crystal & space group & system & functional & result \\
\hline
tetragonal VCo$_{5}$Al$_{4}$ & P4/mmm, tetragonal & - & r2SCAN & C$_{11}$ 284 GPa; C$_{12}$ 115 GPa; C$_{13}$ 144 GPa; C$_{33}$ 268 GPa; C$_{44}$ 147 GPa; C$_{66}$ 146 GPa \\
CoNiCl6 & R3m & - & rev-vdW-DF2 & volume per atom 21.1 Å³/atom \\
Hf5Au & Cmmm & - & HSE06 & frequency of the lowest Γ-point optical mode (negative values denote imaginary frequencies) 66.57 1/cm \\
Sc4RhAu2Ga & R-3m & at 4.5 GPa & r2SCAN & electronic DOS in a window of about ±0.2 eV centered on the Fermi energy 0.577 states/eV per atom \\
monoclinic Rb$_{3}$NaAuICl$_{2}$ & Pm, monoclinic & - & MACE-MPA-0+D3(BJ) (machine-learned potential) & frequency of the lowest Γ-point optical mode (negative values denote imaginary frequencies) 29.52 1/cm \\
monoclinic Au$_{3}$In$_{2}$Sn$_{2}$ & C2/m, monoclinic & - & r2SCAN & compression modulus 63 GPa \\
NaCl-type LaO & - & - & r2SCAN & formation energy -3.06 eV/atom \\
orthorhombic PbCuAsS$_{3}$ & Pmn2$_{1}$, orthorhombic & - & r2SCAN shifted to the HSE06 gap & RI (long-wavelength limit) 2.81; electronic contribution to the dielectric constant 7.90; n at 589 nm 3.18; double refraction at long wavelengths 0.040; birefringence at a wavelength of 589 nm 0.096; energy at which direct absorption first reaches 1 per micrometre 2.21 eV \\
trigonal Sr$_{3}$ZnTa$_{2}$O$_{9}$ & P$\bar{3}$m1, trigonal & n-type conduction & r2SCAN + SOC & maximum S²σ/τ at 300 K 7.6 ×10¹⁰ W/(m K² s); maximum S²σ/τ at 600 K 25 ×10¹⁰ W/(m K² s); maximum S²σ/τ at 900 K 43 ×10¹⁰ W/(m K² s) \\
cubic MgNiRuIn & F$\bar{4}$3m, cubic & - & r2SCAN & volume-normalised absorption cross-section of a small spherical particle in water over 400–700 nm 22 μm²/μm³; volume-normalised absorption cross-section of a small spherical particle in water over 700–1350 nm 6.2 μm²/μm³ \\
cubic Ba$_{2}$GaSbO$_{6}$ & Fm$\bar{3}$m, cubic & - & r2SCAN & Fröhlich polaron constant α of conduction electrons 1.04; polaron binding energy E$_{pol}$ (electron) 68 meV; polaron effective mass m*$_{p}$ (electron) 0.22 mₑ; Fröhlich polaron coupling constant for holes 3.16; binding energy E$_{pol}$ of a hole polaron 212 meV; hole effective mass including the polaron correction 3.7 mₑ \\
orthorhombic Y$_{3}$VO$_{6}$ & Cmc2$_{1}$, orthorhombic & - & r2SCAN+U & energy above the convex hull 82 meV per atom; mass density 5.21 g/cm³ \\
Ag4HgP12 & P21/c & - & r2SCAN & mass density 4.96 g/cm³; E$_{hull}$ (compound itself excluded from the hull) 25 meV per atom; E$_{coh}$ 3.12 eV/atom \\
WC-type HfS & - & - & r2SCAN & percentage of solar radiation absorbed by an opaque slab 53 %; luminous transmittance of a 10 nm thick film 23 %; width of the hyperbolic region 0.00 eV; average interband dielectric loss factor ε″ over the 800–2500 nm band 14 \\
hexagonal La$_{6}$PdSn$_{2}$ & P$\bar{6}$2m, hexagonal & - & r2SCAN & 5d orbital population per La atom (occupied states) 2.2; mean energy of the filled lanthanum 5d states measured from the Fermi level -1.33 eV; 4f orbital population per La atom (occupied states) 0.1; mean energy of the filled lanthanum 4f states measured from the Fermi level -1.08 eV; 4d orbital population per Pd atom (occupied states) 9.2; mean energy of the filled palladium 4d states measured from the Fermi level -3.40 eV \\
F-43m CuCl(110) on P42/mnm MgF2(110) & - & - & r2SCAN+rVV10 with HSE06 band edges & valence band offset ΔE$_{v}$ (positive if lower in MgF$_{2}$) 5.41 eV; conduction band offset ΔE$_{c}$ (positive if lower in MgF$_{2}$) -1.86 eV \\
half-Heusler ScNiBi & - & temperature: 300, bands: hse06, carriers: holes, doping: 19 & strained cells' stresses (r2SCAN) & longitudinal elastic constant supplied to AMSET 181 GPa \\
monoclinic BiMgO$_{3}$ & P2$_{1}$/c, monoclinic & (001) face, O termination above O and 2 Bi, from the bulk band edges & HSE06 & E$_{vac}$ − E$_{CBM}$ 2.85 eV \\
FeCrGeSe4 & P4122 & - & r2SCAN & electric field gradient V$_{zz}$ at Fe 14.1 ×10²¹ V/m²; EFG asymmetry parameter η at the Fe site 0.28; electric field gradient V$_{zz}$ at Cr -0.50 ×10²¹ V/m²; EFG asymmetry parameter η at the Cr site 0.82; magnitude of the Cr quadrupole coupling constant 1.81 MHz; highest-frequency Cr NQR line 0.999 MHz \\
tetragonal TaAl$_{4}$ & I4/m, tetragonal & - & r2SCAN & 5d orbital population per Ta atom (occupied states) 4.5; mean energy of the filled tantalum 5d states measured from the Fermi level -2.13 eV; 3p orbital population per Al atom (occupied states) 2.1; mean energy of the filled aluminum 3p states measured from the Fermi level -4.02 eV \\
monoclinic CrMnAl$_{24}$ & C2/m, monoclinic & - & r2SCAN & average Bader charge of Cr -1.55 e; average Bader charge of Mn -1.99 e; average Bader charge of Al 0.15 e \\
tetragonal Sr$_{2}$MnPd$_{4}$As$_{3}$ & P$\bar{4}$m2, tetragonal & - & r2SCAN & magnitude of the Mn quadrupole coupling constant 20.6 MHz; highest-frequency Mn NQR line 6.18 MHz \\
hexagonal YPdTl & P$\bar{6}$2m, hexagonal & - & r2SCAN & compression modulus 92 GPa \\
Ba2RhPdIn6 & Immm & - & r2SCAN & DOS at E$_{F}$ 0.34 per eV per atom \\